Computed values

Ga4N2PAs in Cm, monoclinic / GGA-PBEsol / cell volume V (Z = 2) 256.8 Å³
Sc7As2Te2 in Imm2 / r²SCAN / cell volume V 486.2 Å³ / number of formula units Z 2
SrAu10Bi in Pmmm, orthorhombic / r²SCAN / cell volume V (12 atoms) 252.6 Å³
RhBO3 in R-3c, rhombohedral / PET-OMat-S (machine-learned potential) / cell volume V (hexagonal axes, Z = 6) 276.5 Å³ / volume per atom 9.218 Å³
Au2CdSnSe4 in I-42m / HISS / cell volume V (16 atoms) 435.5 Å³ / volume per atom 27.22 Å³
LiInCl2 in I4/mcm, tetragonal / HSE06+D3 / cell volume V (16 atoms) 345.8 Å³
Ti2Zn in P63/mmc, hexagonal / AM05 / cell volume V 93.39 Å³ / number of formula units Z 2
Ba3SrZnAu in Pmm2, orthorhombic / GGA-PBEsol / cell volume V (Z = 1) 237.8 Å³ / volume per atom 39.64 Å³